Computed values

Crystal  Symmetry  System  Theory  Largest shift of a host atom [Å]
Li2PdBr6  #162  neutral Li_{i} defect, 27-atom supercell  r²SCAN+D3(BJ)  0.130
Hf2AlN MAX phase  -  neutral N_{i} defect, 32-atom supercell  r2SCAN  0.123
ordered Sn0.2Si0.8C  #8  neutral V_{C} defect (site 3 of 5), 30-atom supercell  r2SCAN  0.200